WRhIr4 [Cmmm]
functional: r2SCAN
N(EF): 0.56 per eV per atom

CoTi2S4 [C2/m]
functional: r2SCAN
N(EF): 0.38 per eV per atom

Sc6AgTe2 [P-62m]
functional: r2SCAN
N(EF): 0.90 per eV per atom

Sc4Nb2Ge3C3 [C2/c]
functional: r2SCAN
N(EF): 0.37 per eV per atom

Sr2MgNi16 [R3m]
functional: r2SCAN
N(EF): 0.98 per eV per atom

Ba2Ir3CuSn4 [P-4m2]
functional: r2SCAN
N(EF): 0.66 per eV per atom

Ba2SrNbO6 [P2_1/c]
functional: r2SCAN
N(EF): 0.39 per eV per atom

Ru2ZrGa [P4/mmm]
functional: r2SCAN
N(EF): 0.53 per eV per atom

FeRh5Ga6 [Immm]
functional: r2SCAN
N(EF): 0.21 per eV per atom

Pt4AgAu4 [I4/mmm]
functional: r2SCAN
N(EF): 0.58 per eV per atom

Zr3Rh3Zn2 [P6_3/mcm]
functional: r2SCAN
N(EF): 0.69 per eV per atom

BaIn11Sn [C2/m]
functional: r2SCAN
N(EF): 0.49 per eV per atom

NiPt2 [P2_1/c]
functional: r2SCAN
N(EF): 0.85 per eV per atom

MgWRh6 [P4/mmm]
functional: r2SCAN
N(EF): 0.81 per eV per atom

MnFe [P4/nmm]
functional: r2SCAN
N(EF): 0.58 per eV per atom

NiPdPtAl [I-4m2]
functional: r2SCAN
N(EF): 0.54 per eV per atom

CoRhGa2 [Fm-3m]
functional: r2SCAN
N(EF): 0.25 per eV per atom

Na2AgCuCl5 [Cmc21]
functional: r2SCAN+U
N(EF): 0.38 per eV per atom

Cu5Ge2S7 [C2]
functional: r2SCAN
N(EF): 0.40 per eV per atom

CaMn2Al10 [Cmcm]
functional: r2SCAN
N(EF): 0.39 per eV per atom

MgRh2Ge2 [P2_1/m]
functional: r2SCAN
N(EF): 0.45 per eV per atom

La2MgRh3Sn4 [P-4m2]
functional: r2SCAN
N(EF): 0.63 per eV per atom

W2Mn3Fe [P63/mmc]
functional: r2SCAN
N(EF): 0.58 per eV per atom

Hf2TiNi4Ge4 [Immm]
functional: r2SCAN
N(EF): 0.28 per eV per atom